Calculated properties

r²SCAN run on HfCo6Ge6(10-10) surface (P6/mmm), terminated by 2 Ge over 4 Co finished: WF = 4.71 eV
r²SCAN run on Ca8In2Ga (C2/m) finished: calculated energy gap = 0.00 eV
HSE06 run on RbCd(NO3)Cl2 (P63/mmc) finished: calculated E_g^dir = 5.11 eV
r²SCAN run on Sr2EuTeO6 (P21/c) finished: volume per atom = 14.8 Å3/atom
HSE06+D3(BJ) run on VSnNbS6 (R3) finished: maximum spin magnetic moment on a single atom = 1.246 μ_B
r²SCAN+U run on Cu2MnO4 (Fdd2) finished: antiferromagnetic-to-paramagnetic transition temperature = 54 K, mean-field ordering temperature = 84 K, Curie–Weiss temperature = -52 K, magnon energy bandwidth = 47 meV, highest magnon speed = 4.1 km s⁻¹, spin-wave velocity along the slowest direction = 2.9 km s⁻¹
r²SCAN run on BaAu4Ga4 (P42/nmc) finished: shortest Au–Ga distance = 2.60 Å, shortest Ba–Au distance = 3.46 Å
HISS run on TaSiP(100) surface (P4/nmm), d_slab = 8.5 Å finished: WF = 4.83 eV
r²SCAN run on RbIn(SeO3)2 (Pnma), T/K = 300 finished: median phonon MFP for thermal transport = 9.4 nm, median phonon group velocity (heat-carrying modes) = 1.8 km s⁻¹, median τ_ph (heat carriers) = 4.6 ps
G₀W₀@r²SCAN (with r²SCAN's spin-orbit coupling added) run on GaAl3N4 (Pm) finished: calculated direct bandgap E_g,dir (G0W0 with SOC) = 5.52 eV, calculated ΔE_g (direct minus fundamental, SOC-corrected G0W0) = 0.00 eV
r²SCAN run on Pd5Cu2Zn2 (Cm) finished: D(E_F) = 0.30 per eV per atom
r²SCAN+U+rVV10 shifted to the HSE06 gap run on Cr2O5 (P-1) finished: calculated E_onset − E_g = 0.00 eV, optical absorption edge at 10 μm⁻¹ (direct transitions only) = 2.63 eV, direct contribution to the absorption coefficient at 589 nm = 0.00 per μm, η_max of an ideal 0.5 μm thick solar cell (direct transitions only) = 14.3 %
r²SCAN run on Rh3PtZn4 (R-3m) finished: calculated band-gap energy (incl. SOC) = 0.00 eV
HSE06 run on Li3NbO4(011) surface (P2/c), terminated by Li2O over O, from the bulk band edges finished: VBM depth below vacuum = 7.39 eV
r²SCAN run on Ca2ZnAsN (P21/m) finished: incompressibility = 65 GPa
an optimally tuned hybrid with spin-orbit coupling run on γ-WO3, structure from r2SCAN relaxation finished: calculated E_g^dir = 3.21 eV [lab value: smallest direct gap 3.5 eV (direct optical gap, photoelectrochemical)]